Calculated properties

According to SCAN, Al2MgSrGe2 in P-3m1, no. 164 has a volume of the unit cell of 129.0 Å³ and a number of formula units Z of 1. At the r2SCAN meta-GGA level, VSc2B4N in R-3m, no. 166 shows a volume of the unit cell (hexagonal axes, 24 atoms) of 226.1 Å³. At the r2SCAN meta-GGA level, Mn4ZnGaN2 in P-6m2 shows a volume of the unit cell of 90.72 Å³ and a number of formula units Z of 1. At the PBE+D3(BJ) level, AgNSe2 in Imm2, no. 44 shows a volume of the unit cell of 156.1 Å³ and a number of formula units Z of 2. At the r2SCAN meta-GGA level, SiO2 (silica) in P1, no. 1 shows a volume of the unit cell of 204.8 Å³ and a number of formula units Z of 4. At the DFT (PBE) level, BeUSi in P63/mmc, no. 194 shows a volume of the unit cell of 100.9 Å³ and a number of atoms in the cell of 6. At the r2SCAN meta-GGA level, TcMn2O6 in P-31m, no. 162 shows a volume of the unit cell (9 atoms) of 86.40 Å³. At the DFT (PBEsol) level, AlB2-type HfB2 in P6/mmm shows a volume of the unit cell (Z = 1) of 29.19 Å³. According to DFT (PBE), Be4BaKAs4 in P4/mmm, no. 123 has a volume of the unit cell of 199.2 Å³, a number of formula units Z of 1 and a volume per atom of 19.92 Å³. According to r2SCAN+rVV10, GdO2 in C2/m, no. 12 has a volume of the unit cell of 159.7 Å³, a number of atoms in the cell of 12 and a volume per atom of 13.31 Å³. At the r2SCAN+D4 level, rock-salt LaS in Fm-3m shows a volume of the unit cell (Z = 4) of 201.7 Å³. According to RPBE, wurtzite GaSb in P63mc has a volume of the unit cell of 126.0 Å³ and a number of atoms in the cell of 4. At the r2SCAN meta-GGA level, ordered Al0.5Ga0.5N in Pmn21, no. 31 shows a volume of the unit cell (8 atoms) of 87.08 Å³. According to DFT (PBE), CuLiFBr in R3m, no. 160 has a volume of the unit cell (hexagonal axes, 12 atoms) of 218.6 Å³. At the r2SCAN+rVV10 level, NaCaMgSbO in Pmmm shows a volume of the unit cell (Z = 1) of 94.15 Å³. According to DFT (PBEsol), Zn2Pb2SSe3 in Cm, no. 8 has a volume of the unit cell (16 atoms) of 368.9 Å³. According to rev-vdW-DF2, TiHf2Te6 in C2/m, no. 12 has a volume of the unit cell of 536.0 Å³, a number of formula units Z of 2 and a volume per atom of 29.78 Å³. According to DFT (PBEsol), GaCe in Pm-3m, no. 221 has a volume of the unit cell of 45.89 Å³ and a number of atoms in the cell of 2. According to AM05, PdNb in P4/mmm, no. 123 has a volume of the unit cell of 31.29 Å³ and a number of formula units Z of 1. At the r2SCAN meta-GGA level, Zr2TaC2N in P3m1 shows a volume of the unit cell of 72.73 Å³, a number of formula units Z of 1 and a volume per atom of 12.12 Å³. According to DFT (PBE), MgCoO2 in R3m (remark: not the ground state) has a volume of the unit cell (hexagonal axes) of 285.0 Å³, a number of formula units Z of 6 and a volume per atom of 11.87 Å³. At the r2SCAN meta-GGA level, GeSeS in P21/c, no. 14 shows a volume of the unit cell of 330.7 Å³ and a number of atoms in the cell of 12. According to r2SCAN meta-GGA, TlCdCsCl6 in P312, no. 149 has a volume of the unit cell (Z = 1) of 314.5 Å³. At the rev-vdW-DF2 level, SnSbAsTe in R3m, no. 160 shows a volume of the unit cell (hexagonal axes, 12 atoms) of 349.6 Å³ and a volume per atom of 29.13 Å³.